Simulation summary

| formula | space group | theory | linear specific heat coefficient at the r2SCAN level [mJ/(mol K²)] |
|---|---|---|---|
| Ac₂Rh₃PdGe₄ | P4̄m2 | r²SCAN with the coupling to phonons | 32.38 |